* TiCoGe (space group No. 189): PBEsol+DMFT electronic specific-heat coefficient γ 8.403 mJ/(mol K²)
* Li15Ta16O48 (space group No. 146): r2SCAN distance to the convex hull 22 meV atom⁻¹, E_coh 6.55 eV atom⁻¹, N(EF) 0.17 per eV per atom, Sommerfeld constant without mass enhancement 32.4 mJ/(mol K²), ρ_calc 7.42 g cm⁻³, formation energy per atom including spin-orbit coupling -2.910 eV atom⁻¹
* Cu2AgZn (space group No. 59): r2SCAN distance to the convex hull 74 meV atom⁻¹, E_coh 3.02 eV atom⁻¹, N(EF) 0.25 per eV per atom, Sommerfeld constant without mass enhancement 2.32 mJ/(mol K²), ρ_calc 9.28 g cm⁻³
* Cu9Ga2Ge (space group No. 123): r2SCAN distance to the convex hull 22 meV atom⁻¹, E_coh 3.77 eV atom⁻¹, N(EF) 0.28 per eV per atom, Sommerfeld constant without mass enhancement 8.0 mJ/(mol K²), ρ_calc 8.88 g cm⁻³
* Sc4RhCu2In (space group No. 166): PBEsol+DMFT electronic specific-heat coefficient γ 10.392 mJ/(mol K²)
* Sc4Co2RuSn (space group No. 166): r2SCAN distance to the convex hull 31 meV atom⁻¹, E_coh 4.88 eV atom⁻¹, N(EF) 0.26 per eV per atom, Sommerfeld constant without mass enhancement 4.80 mJ/(mol K²), ρ_calc 6.03 g cm⁻³, formation energy per atom including spin-orbit coupling -0.489 eV atom⁻¹
* Hg2SeS (space group No. 115): r2SCAN+rVV10, harmonic, at constant volume harmonic heat capacity at 298 K by r2SCAN 95.6 J/(mol K)
* NiPd5Se8 (space group No. 216): r2SCAN distance to the convex hull 44 meV atom⁻¹, E_coh 3.56 eV atom⁻¹, N(EF) 0.53 per eV per atom, Sommerfeld constant without mass enhancement 17.5 mJ/(mol K²), ρ_calc 7.14 g cm⁻³
* La5ScMg6 (space group Cmmm): r2SCAN distance to the convex hull 28 meV atom⁻¹, E_coh 2.92 eV atom⁻¹, N(EF) 1.05 per eV per atom, Sommerfeld constant without mass enhancement 29.6 mJ/(mol K²), ρ_calc 4.07 g cm⁻³
* Ca3Ag3Sn (space group No. 12): r2SCAN distance to the convex hull 97 meV atom⁻¹, E_coh 2.95 eV atom⁻¹, N(EF) 0.47 per eV per atom, Sommerfeld constant without mass enhancement 7.84 mJ/(mol K²), ρ_calc 5.03 g cm⁻³, formation energy per atom including spin-orbit coupling -0.366 eV atom⁻¹
* Sr2Zn2O2TeS (space group P3m1): r2SCAN heat capacity Cv at 50 K 57.6 J/(mol K), heat capacity Cv at 100 K 114.4 J/(mol K), heat capacity Cv at 200 K 162.4 J/(mol K), heat capacity Cv at 298 K 180.0 J/(mol K), heat capacity Cv at 600 K 194.4 J/(mol K), heat capacity Cv at 1000 K 197.6 J/(mol K)
* kappa-phase Hf9W4S: r2SCAN distance to the convex hull 14 meV atom⁻¹, E_coh 6.88 eV atom⁻¹, N(EF) 0.74 per eV per atom, Sommerfeld constant without mass enhancement 24.5 mJ/(mol K²), ρ_calc 14.13 g cm⁻³, formation energy per atom including spin-orbit coupling -0.305 eV atom⁻¹